First-principles data

DFT (PBEsol) run on Cu9CoSb2 (space group No. 164) finished: cell volume (12 atoms) = 158.0 Å³, volume per atom = 13.17 Å³